According to phonons alone in r2SCAN, at 300 K, V2AlC MAX phase (space group P63/mmc) has an electron MFP at 300 K (r²SCAN, incl. SOC correction if any) of 7.0 nm and a phonon-limited electrical resistivity at 300 K (r2SCAN, including any spin-orbit correction) of 18.59 μΩ·cm.
According to phonons alone in r2SCAN, at 300 K, Ba<sub>4</sub>Nb<sub>3</sub>O<sub>10</sub> (space group I4/mmm) has an electron MFP at 300 K (r²SCAN, incl. SOC correction if any) of 10.8 nm and a phonon-limited electrical resistivity at 300 K (r2SCAN, including any spin-orbit correction) of 20.18 μΩ·cm.
At the the Boltzmann equation for a metal (on r2SCAN's electron-phonon coupling, with PBEsol's spin-orbit correction) level, PtGa (space group P213) shows an electron MFP at 300 K (r²SCAN, incl. SOC correction if any) of 9.5 nm, a phonon-limited electrical resistivity at 300 K (r2SCAN, including any spin-orbit correction) of 34.64 μΩ·cm, a r2SCAN resistivity of a square wire of width 8 nm at 300 K, including any spin-orbit correction of 71.7 μΩ·cm, a Drude relaxation time at 300 K of 16.5 fs, a resistivity anisotropy ρ<sub>max</sub>/ρ<sub>min</sub> (r2SCAN, with any spin-orbit correction) of 1.00 and a phonon-limited resistivity at 300 K along the most conductive direction (r2SCAN, with any spin-orbit correction) of 34.64 μΩ·cm.
According to phonons alone in r2SCAN, at 300 K, ScMg<sub>2</sub>Cu (space group I4/mmm) has an electron MFP at 300 K (r²SCAN, incl. SOC correction if any) of 6.4 nm and a phonon-limited electrical resistivity at 300 K of 19.72 μΩ·cm.
At the the Boltzmann equation for a metal (on r2SCAN's electron-phonon coupling, with PBEsol's spin-orbit correction) level, Zr<sub>5</sub>Sn<sub>3</sub>N (space group P6<sub>3</sub>/mcm) shows an electron MFP at 300 K (r²SCAN, incl. SOC correction if any) of 3.6 nm, a phonon-limited electrical resistivity at 300 K of 83.01 μΩ·cm, a r2SCAN resistivity of a square wire of width 8 nm at 300 K, including any spin-orbit correction of 63.7 μΩ·cm, a Drude relaxation time at 300 K (r2SCAN, with any spin-orbit correction) of 9.9 fs, a resistivity anisotropy ρ<sub>max</sub>/ρ<sub>min</sub> (r2SCAN, with any spin-orbit correction) of 2.14 and a phonon-limited resistivity at 300 K along the most conductive direction (r2SCAN, with any spin-orbit correction) of 53.48 μΩ·cm.
According to phonons alone in r2SCAN, at 300 K, Sr<sub>2</sub>Ga<sub>3</sub>Al (space group P-6m2) has an electron MFP at 300 K (r²SCAN, incl. SOC correction if any) of 7.9 nm and a phonon-limited electrical resistivity at 300 K (r2SCAN, including any spin-orbit correction) of 30.11 μΩ·cm.